Simulation summary

Al8P3As5 (space group P2, no. 3); MACE-MPA-0+D3(BJ) (machine-learned potential); unit cell volume (16 atoms): 347.3 Å³
Na3InI5Cl (space group P1, no. 1); r2SCAN+D3(BJ)-ATM; unit cell volume: 350.1 Å³; number of atoms in the cell: 10
MnFe2C (space group P21/c); MACE-MPA-0 (machine-learned potential); unit cell volume (Z = 4): 144.1 Å³; volume per atom: 9.005 Å³
Ti3PdNi2 (space group P4/mmm, no. 123); EAM (force field) (remark: doubtful: it relaxed to a cell whose proportions differ from the given one's by over 8%); unit cell volume (Z = 1): 90.13 Å³
LaCo2F8 (space group I-42m, no. 121); PBE+U; unit cell volume: 290.2 Å³; number of formula units Z: 2
YNiSi3 (space group Cmmm, no. 65); PBE0; unit cell volume (Z = 4): 321.4 Å³
orthorhombic perovskite neodymium scandate; PBE0; unit cell volume: 258.4 Å³; number of atoms in the cell: 20; volume per atom: 12.92 Å³
CsCl-type PdLi; MACE-MPA-0 (machine-learned potential); unit cell volume (2 atoms): 26.94 Å³; volume per atom: 13.47 Å³
LaYC4 (space group Cmmm, no. 65); DFT-HSE06; unit cell volume (12 atoms): 185.8 Å³; volume per atom: 15.48 Å³
Fe5WSi4 (space group P4/mmm, no. 123); MACE-MPA-0 (machine-learned potential); unit cell volume (Z = 1): 106.8 Å³
CdTiSnS4Cl2 (space group P3m1, no. 156); r2SCAN+rVV10; unit cell volume (9 atoms): 200.7 Å³; volume per atom: 22.30 Å³
Sr3Ir4In4 (space group I-43m, no. 217); DFT-r2SCAN; unit cell volume (Z = 2): 542.3 Å³; volume per atom: 24.65 Å³
AuGaSe2 (space group P4_2/m, no. 84); DFT-PBEsol; unit cell volume (8 atoms): 233.3 Å³
BaMgPH (space group P3m1, no. 156); DFT-r2SCAN; unit cell volume (4 atoms): 85.12 Å³
MoRu (space group P-6m2, no. 187); DFT-PBE; unit cell volume (Z = 1): 29.76 Å³
CaYSe2 (space group R-3m, no. 166); LAK; unit cell volume (hexagonal axes): 305.8 Å³; number of formula units Z: 3